Calculated properties

r²SCAN+U+rVV10 run on NaMn5Cl12 (space group C2/m) finished: electron effective mass m* (in-plane) = 3.8 m_0, n-type DOS effective mass = 5.2 m_0, effective density of states in the conduction band at 300 K = 3e+20 per cm³, separation between the lowest conduction band and the next one of the same spin = 4.53 eV, energy of the opposite-spin conduction band minimum above the CBM = 3.50 eV, mh* = 14 m_0
r²SCAN+rVV10 run on BiLiBr₄ (space group C2/m) finished: electron effective mass m* (in-plane) = 0.37 m_0, n-type DOS effective mass = 0.58 m_0, effective density of states in the conduction band at 300 K = 1.1e+19 per cm³, energy difference between the first and second conduction bands = 0.88 eV, mh* = 1.7 m_0, effective mass of holes within the layers = 1.4 m_0
r²SCAN+rVV10 run on ordered Hf₀.₅Ti₀.₅S₃ (space group Pm) finished: electron effective mass m* (in-plane) = 0.67 m_0, n-type DOS effective mass = 1.6 m_0, effective density of states in the conduction band at 300 K = 5.2e+19 per cm³, energy difference between the first and second conduction bands = 0.68 eV, mh* = 0.86 m_0, effective mass of holes within the layers = 0.58 m_0
r²SCAN+rVV10 run on GeSbSe (space group Pnna) finished: electron effective mass m* (in-plane) = 0.34 m_0, n-type DOS effective mass = 0.79 m_0, effective density of states in the conduction band at 300 K = 1.8e+19 per cm³, energy difference between the first and second conduction bands = 0.00 eV, mh* = 1.1 m_0, effective mass of holes within the layers = 1.1 m_0
r²SCAN+rVV10 run on C₁₀H₁₈N₂O₆Zn₂ (space group P2₁/c) finished: electron effective mass m* (in-plane) = 1.3 m_0, n-type DOS effective mass = 1.6 m_0, effective density of states in the conduction band at 300 K = 5.1e+19 per cm³, energy difference between the first and second conduction bands = 0.00 eV, mh* = 2.7 m_0, effective mass of holes within the layers = 2.4 m_0
r²SCAN+rVV10 run on NpTeI (space group Pmmn) finished: electron effective mass m* (in-plane) = 2.8 m_0, n-type DOS effective mass = 4.3 m_0, effective density of states in the conduction band at 300 K = 2.2e+20 per cm³, separation between the lowest conduction band and the next one of the same spin = 0.00 eV, energy of the opposite-spin conduction band minimum above the CBM = 0.05 eV, mh* = 1.0 m_0
r²SCAN+rVV10 run on C₄H₈ClCuOS (space group P2₁/c) finished: electron effective mass m* (in-plane) = 3.6 m_0, n-type DOS effective mass = 3.0 m_0, effective density of states in the conduction band at 300 K = 1.3e+20 per cm³, energy difference between the first and second conduction bands = 0.00 eV, mh* = 8.0 m_0, effective mass of holes within the layers = 5.4 m_0
r²SCAN+rVV10 run on CrAgP₂Se₆ (space group C2) finished: electron effective mass m* (in-plane) = 2.4 m_0, n-type DOS effective mass = 2.6 m_0, effective density of states in the conduction band at 300 K = 1e+20 per cm³, separation between the lowest conduction band and the next one of the same spin = 0.29 eV, energy of the opposite-spin conduction band minimum above the CBM = 0.69 eV, mh* = 0.87 m_0
r²SCAN+rVV10 run on Na₂H₄TeO₆ (disodium tetrahydrogen orthotellurate) (space group C2/c) finished: electron effective mass m* (in-plane) = 0.55 m_0, n-type DOS effective mass = 0.53 m_0, effective density of states in the conduction band at 300 K = 9.8e+18 per cm³, energy difference between the first and second conduction bands = 1.39 eV, mh* = 28 m_0, effective mass of holes within the layers = 32 m_0
r²SCAN+rVV10 run on SbAsSe₃ (space group Pnma) finished: electron effective mass m* (in-plane) = 0.13 m_0, n-type DOS effective mass = 0.37 m_0, effective density of states in the conduction band at 300 K = 5.7e+18 per cm³, energy difference between the first and second conduction bands = 0.00 eV, mh* = 0.78 m_0, effective mass of holes within the layers = 0.78 m_0
r²SCAN+rVV10 run on GaH₂P₃O₁₀·2H₂O (space group P2/c) finished: electron effective mass m* (in-plane) = 0.51 m_0, n-type DOS effective mass = 0.51 m_0, effective density of states in the conduction band at 300 K = 9.1e+18 per cm³, energy difference between the first and second conduction bands = 1.01 eV, mh* = 6.3 m_0, effective mass of holes within the layers = 5.2 m_0
r²SCAN+rVV10 run on HgC₄N₂H₄Br₂ (space group C2/m) finished: electron effective mass m* (in-plane) = 2.6 m_0, n-type DOS effective mass = 1.8 m_0, effective density of states in the conduction band at 300 K = 6.1e+19 per cm³, energy difference between the first and second conduction bands = 0.76 eV, mh* = 1.3 m_0, effective mass of holes within the layers = 0.91 m_0
r²SCAN+rVV10 run on Tl₂TeF (space group C2/m) finished: electron effective mass m* (in-plane) = 0.56 m_0, n-type DOS effective mass = 1.1 m_0, effective density of states in the conduction band at 300 K = 3e+19 per cm³, energy difference between the first and second conduction bands = 0.71 eV, mh* = 0.64 m_0, effective mass of holes within the layers = 0.61 m_0